compound  symmetry  method  remark  bulk modulus divided by modulus of rigidity  P-wave velocity VP [km/s]  transverse sound velocity [km/s]  average speed of sound [km/s]  Debye characteristic temperature [K]  lower limit of lattice thermal conductivity [W m⁻¹ K⁻¹]
Cu2C4N2H4SI2  P-1  r2SCAN+rVV10  -  2.19  2.83  1.51  1.69  204  0.54
Sr2Ga3Sn  Fmmm  r2SCAN  metallic, and in good metals electrons carry most of the heat  1.24  4.34  2.70  2.98  295  0.60
Sr4Mg6F19  #197  r2SCAN  metallic, and in good metals electrons carry most of the heat  1.68  5.01  2.89  3.20  404  1.1
hexagonal barium monoaluminate  #173  r2SCAN  -  2.20  6.02  3.20  3.58  433  1.1